First-principles data

crystal	symmetry	case	method	theoretical Eg [eV]	observed
antifluorite potassium selenide	-	-	GW (G0W0 from PBE)	3.7	-
zincblende beryllium sulfide	F-43m, cubic	-	GW (G0W0 from PBE)	4.4	band gap 5.5 eV
ZnBe3Se4	P-43m	-	HSE06	3.6	-
B2 SrCd	-	+3.38% shear strain between [001] and [110]	PBE	0.0	-